Calculations on CeCl2F6 [C2/m] with r²SCAN+rVV10 yield a net magnetic moment of 0.00 μB per atom.
With DFT-PBE, we obtain for TiAg3 [I4/mmm] a net magnetic moment of 0.00 μB per atom.
With DFT (r2SCAN), we obtain for TiCu2 [P6/mmm] a net magnetic moment of 0.63 μB per atom.
With r²SCAN+rVV10, we obtain for KAcPo2 [I41/amd] a net magnetic moment of 0.00 μB per atom.
With DFT (r2SCAN), we obtain for RbNdO2 [R-3m] (remark: 4f moments left out) a net magnetic moment of 0.00 μB per atom.
With DFT-PBEsol, we obtain for MoCoNi [I4mm] a net magnetic moment of 0.38 μB per atom.
Calculations on CaAl2Si2-type BaCd2As2 with DFT-PBE yield a net magnetic moment of 0.00 μB per atom.
With hybrid DFT (HSE06), we obtain for Cs2LiAlCl6 [Fm-3m] a net magnetic moment of 0.00 μB per atom.
With DFT (r2SCAN), we obtain for Ba3Pb5 [Cmcm] a net magnetic moment of 0.00 μB per atom.
Calculations on a (010) film of TiVS2 (about 12 Å thick (on the ordered crystal's own axes), with Cr for the outermost Ti) with rVV10 (remark: doubtful) yield a net magnetic moment of 0.25 μB per atom.
With DFT (r2SCAN), we obtain for V4FeGe3 [I4/mcm] a net magnetic moment of 0.36 μB per atom.
Calculations on ReO3-type CaZrF6 with DFT (r2SCAN) yield a net magnetic moment of 0.00 μB per atom.
With DFT (LDA), we obtain for Cr3Co2AsN [Fd-3m] (remark: the magnetic order is undecided) a net magnetic moment of 0.00 μB per atom.
Calculations on MgNi11 [C2/m] with DFT (r2SCAN) yield a net magnetic moment of 0.61 μB per atom.
With rev-vdW-DF2, we obtain for Pt2TeCl2 [Imm2] a net magnetic moment of 0.00 μB per atom.
Calculations on LiCe2N3 [Immm] with r²SCAN+rVV10 yield a net magnetic moment of 0.00 μB per atom.